Computed values

When rhombohedral B4C in R-3m is calculated with r2SCANh, the unit cell volume (hexagonal axes, 45 atoms) is 330.3 Å³ and the volume per atom is 7.340 Å³.
We ran MACE-MPA-0 (machine-learned potential) on Sn in Pm-3m and found that its volume of the conventional unit cell (1 atom) is 29.20 Å³ and its volume per atom is 29.20 Å³.